orthorhombic La$_{4}$Ni$_{3}$Rh (space group No. 25) by DFT (r2SCAN) => ΔE$_{hull}$ 6 meV per atom, cohesive energy 4.79 eV/atom, DOS at E$_{F}$ 0.70 per eV per atom, bare electronic specific heat coefficient γ 13.28 mJ/(mol K²), ρ 7.54 g/cm³
Ba2GeBiAs (space group P21/m) by r²SCAN+rVV10 => ΔE$_{hull}$ 62 meV per atom, cohesive energy 3.76 eV/atom, DOS at E$_{F}$ 0.13 per eV per atom, bare electronic specific heat coefficient γ 1.50 mJ/(mol K²), ρ 5.78 g/cm³, formation energy per atom including spin-orbit coupling -0.937 eV/atom
Hf4ZnAl (space group C2/m) by DFT (r2SCAN) => ΔE$_{hull}$ 31 meV per atom, cohesive energy 5.33 eV/atom, DOS at E$_{F}$ 0.56 per eV per atom, bare electronic specific heat coefficient γ 7.86 mJ/(mol K²), ρ 11.23 g/cm³, formation energy per atom including spin-orbit coupling -0.245 eV/atom
tetragonal Sr$_{2}$Cu$_{4}$InSn$_{3}$ (space group No. 115) by DFT (r2SCAN) => ΔE$_{hull}$ 28 meV per atom, cohesive energy 3.48 eV/atom, DOS at E$_{F}$ 0.40 per eV per atom, bare electronic specific heat coefficient γ 9.5 mJ/(mol K²), ρ 6.79 g/cm³, formation energy per atom including spin-orbit coupling -0.350 eV/atom
Cr2GeTe6 (space group P-31m) by r²SCAN+rVV10 => ΔE$_{hull}$ 62 meV per atom, cohesive energy 3.19 eV/atom, DOS at E$_{F}$ 0.47 per eV per atom, bare electronic specific heat coefficient γ 9.90 mJ/(mol K²), ρ 6.60 g/cm³, formation energy per atom including spin-orbit coupling -0.239 eV/atom
tetragonal Ta$_{4}$VRu$_{5}$ (space group No. 123) by DFT (r2SCAN) => ΔE$_{hull}$ 79 meV per atom, cohesive energy 7.13 eV/atom, DOS at E$_{F}$ 0.89 per eV per atom, bare electronic specific heat coefficient γ 21.0 mJ/(mol K²), ρ 13.93 g/cm³, formation energy per atom including spin-orbit coupling -0.343 eV/atom
Cs2Mg3ScF12 (space group R-3m) by DFT (r2SCAN) => ΔE$_{hull}$ 30 meV per atom, cohesive energy 4.71 eV/atom, DOS at E$_{F}$ 0.47 per eV per atom, bare electronic specific heat coefficient γ 19.8 mJ/(mol K²), ρ 3.56 g/cm³
orthorhombic W$_{3}$Mo$_{3}$B$_{4}$ (space group No. 38) by DFT (r2SCAN) => ΔE$_{hull}$ 51 meV per atom, cohesive energy 6.90 eV/atom, DOS at E$_{F}$ 0.45 per eV per atom, bare electronic specific heat coefficient γ 10.5 mJ/(mol K²), ρ 12.82 g/cm³, formation energy per atom including spin-orbit coupling -0.335 eV/atom
orthorhombic YPt$_{2}$Cu$_{3}$ (space group No. 44) by DFT (r2SCAN) => ΔE$_{hull}$ 21 meV per atom, cohesive energy 5.11 eV/atom, DOS at E$_{F}$ 0.22 per eV per atom, bare electronic specific heat coefficient γ 3.06 mJ/(mol K²), ρ 11.73 g/cm³, formation energy per atom including spin-orbit coupling -0.572 eV/atom
La4Y3Mg (space group P4/mmm) by DFT (r2SCAN) => ΔE$_{hull}$ 35 meV per atom, cohesive energy 3.73 eV/atom, DOS at E$_{F}$ 0.93 per eV per atom, bare electronic specific heat coefficient γ 17.52 mJ/(mol K²), ρ 5.01 g/cm³
orthorhombic BaCuSb$_{3}$ (space group No. 63) by r²SCAN+rVV10 => ΔE$_{hull}$ 65 meV per atom, cohesive energy 3.44 eV/atom, DOS at E$_{F}$ 0.42 per eV per atom, bare electronic specific heat coefficient γ 4.95 mJ/(mol K²), ρ 6.78 g/cm³, formation energy per atom including spin-orbit coupling -0.492 eV/atom
hexagonal Pr$_{5}$NiPb$_{3}$ (space group No. 193) by DFT (r2SCAN) => ΔE$_{hull}$ 38 meV per atom, DOS at E$_{F}$ 0.78 per eV per atom, bare electronic specific heat coefficient γ 16.47 mJ/(mol K²), ρ 8.31 g/cm³, net magnetic moment excluding 4f moments 0.70 μB per formula unit, formation energy per atom including spin-orbit coupling -0.646 eV/atom
monoclinic FrPd$_{2}$Cl$_{8}$ (space group No. 10) by r²SCAN+rVV10 => ΔE$_{hull}$ 75 meV per atom, DOS at E$_{F}$ 0.10 per eV per atom, bare electronic specific heat coefficient γ 2.8 mJ/(mol K²), ρ 3.78 g/cm³, formation energy per atom including spin-orbit coupling -0.908 eV/atom
NiAs-type BeTe (space group No. 194) by DFT (r2SCAN) => ΔE$_{hull}$ 568 meV per atom, cohesive energy 2.93 eV/atom, DOS at E$_{F}$ 0.11 per eV per atom, bare electronic specific heat coefficient γ 0.54 mJ/(mol K²), ρ 5.84 g/cm³, formation energy per atom including spin-orbit coupling 0.110 eV/atom [expt.: BeTe (F-43m): cohesive energy 661 kJ/mol (heats of formation); BeTe (zincblende, F-43m): density 5.09 g/cm³ (calculated (X-ray) density)]
orthorhombic Nd$_{3}$Os (space group No. 62) by DFT (r2SCAN) (remark: 4f levels left out) => ΔE$_{hull}$ 0.0 meV per atom, DOS at E$_{F}$ 0.87 per eV per atom, bare electronic specific heat coefficient γ 8.20 mJ/(mol K²), ρ 8.74 g/cm³, formation energy per atom including spin-orbit coupling -0.136 eV/atom
orthorhombic Pd$_{6}$Cu$_{5}$In (space group No. 65) by DFT (r2SCAN) => ΔE$_{hull}$ 0.0 meV per atom, cohesive energy 4.12 eV/atom, DOS at E$_{F}$ 0.21 per eV per atom, bare electronic specific heat coefficient γ 6.0 mJ/(mol K²), ρ 10.69 g/cm³